Computed values

* monoclinic CaSb<sub>3</sub>O<sub>4</sub>I<sub>3</sub> in Cm: optB86b-vdW unit cell volume (22 atoms) 482.0 Å³
* orthorhombic Mg<sub>7</sub>SiN<sub>6</sub> in Ibam: DFT-r2SCAN unit cell volume 633.4 Å³, number of formula units Z 4
* SrCrO4 in P21/c: BEEF-vdW unit cell volume 368.4 Å³, number of atoms in the cell 24, volume per atom 15.35 Å³
* hexagonal YNi<sub>6</sub>Ge<sub>6</sub> in P6/mmm: PET-OMat-S (machine-learned potential) unit cell volume (Z = 1) 182.6 Å³, volume per atom 14.04 Å³
* tetragonal HfGeSe in P4/nmm: DFT-PBEsol unit cell volume (6 atoms) 110.1 Å³, volume per atom 18.36 Å³
* cubic SnS<sub>2</sub> in Pa-3: r2SCAN+rVV10 unit cell volume 309.2 Å³, number of atoms in the cell 12
* hexagonal KCaAs in P-6m2: DFT-r2SCAN unit cell volume (3 atoms) 109.6 Å³, volume per atom 36.52 Å³
* hexagonal Nb<sub>3</sub>N in P-6m2: optB88-vdW unit cell volume (Z = 1) 60.82 Å³, volume per atom 15.20 Å³
* Heusler Ni<sub>2</sub>CuSn: DFT (LDA) unit cell volume (16 atoms) 197.9 Å³
* tetragonal CaZnTa<sub>2</sub>N<sub>2</sub>O<sub>4</sub> in I-42m: mBEEF unit cell volume 234.5 Å³, number of atoms in the cell 20
* tetragonal LiNbPt<sub>2</sub> in P4/mmm: PET-OMAD-S (machine-learned potential) unit cell volume (4 atoms) 57.26 Å³, volume per atom 14.32 Å³
* hexagonal ThRh<sub>6</sub>As<sub>4</sub> in P-6m2: DFT-PBEsol unit cell volume (11 atoms) 171.3 Å³